{"formula": "NbWO4", "sg": "I41md", "xc": "r²SCAN", "ρ [g/cc]": 8.25, "formation energy with respect to competing phases [meV/atom]": 69, "E_coh [eV per atom]": 6.70, "D(EF) [per eV per atom]": 0.29}
{"formula": "amorphous Si62Al19Ba10Y9 oxynitride with 47% N", "xc": "r2SCAN+rVV10", "remark": "a learned potential made the glass", "mass density [g/cc]": 3.487, "Young's modulus (Y) [GPa]": 132.996, "⟨CN_cation⟩": 4.683, "mean nearest-neighbour bond distance [Å]": 2.016, "ΔE_form [eV per atom]": -2.210}
{"formula": "Zr4Cu3", "sg": "I4/mmm", "xc": "r²SCAN", "ρ [g/cc]": 7.25, "formation energy with respect to competing phases [meV/atom]": 30, "E_coh [eV per atom]": 5.04, "D(EF) [per eV per atom]": 0.65}
{"formula": "SrMg5Si2", "sg": "Immm", "xc": "r²SCAN", "ρ [g/cc]": 2.40, "formation energy with respect to competing phases [meV/atom]": 36, "E_coh [eV per atom]": 2.68, "D(EF) [per eV per atom]": 0.27}
{"formula": "LiAgZn4Al2O8", "sg": "P21/c", "xc": "r²SCAN", "ρ [g/cc]": 4.94, "formation energy with respect to competing phases [meV/atom]": 50, "E_coh [eV per atom]": 4.57}
{"formula": "BaMnS2", "sg": "P4/nmm", "xc": "r2SCAN+rVV10", "remark": "elastically unstable", "ρ [g/cc]": 4.35, "measured": "BaMnS2 (SrZnO2 type, Pnma): density 4.11 g/cm³ (pycnometry)"}
{"formula": "InHf4N3", "sg": "R3m", "xc": "r²SCAN", "ρ [g/cc]": 12.78, "formation energy with respect to competing phases [meV/atom]": 25, "E_coh [eV per atom]": 6.78, "D(EF) [per eV per atom]": 0.24}
{"formula": "glassy 64ZrO2·36HfO2", "xc": "r2SCAN+rVV10", "remark": "a learned potential made the glass", "mass density [g/cc]": 6.924, "Young's modulus (Y) [GPa]": 141.322, "⟨CN_cation⟩": 6.525, "mean nearest-neighbour bond distance [Å]": 2.123, "ΔE_form [eV per atom]": -3.679}